DFT results

Ba3Sn2MoO9 (space group C2/m) by r²SCAN+U => average spin moment ms per Mo site including the moments it induces 2 μ_B
VCrAl (space group P3m1) by r²SCAN => average spin moment ms per V site including the moments it induces 1.56 μ_B, average spin moment ms per Cr site including the moments it induces 2.02 μ_B
MnH2I2 (space group C2/m) by r²SCAN+U+rVV10 => average spin moment ms per Mn site including the moments it induces 5 μ_B
EuRu2Ge2 (space group I4/mmm) by r²SCAN+U => average spin moment ms per Eu site including the moments it induces 7.08 μ_B
MnZrTaO6 (space group P42nm) by r²SCAN+U => average spin moment ms per Mn site including the moments it induces 4 μ_B
Y4ScMg (space group P4/mmm) by r²SCAN => average spin moment ms per Sc site including the moments it induces 1.57 μ_B
Pb2RuF8 (space group C2/m) by r²SCAN => average spin moment ms per Ru site including the moments it induces 2 μ_B
HfCoRu2C (space group P4/mmm) by r²SCAN => average spin moment ms per Co site including the moments it induces 1.14 μ_B